Calculated properties

With v2-sregTM, we obtain for trigonal AlIn$_5$P$_4$As$_2$ (space group P3m1) a directional harmonic mean hole mass ⟨1/m$_h$*⟩⁻¹ of 0.170 m₀.